Simulation summary

1. BaCuO2 (Cmcm): GW (G0W0 from r2SCAN) Z factor at the valence band edge 0.69, quasiparticle weight at the conduction band minimum 0.69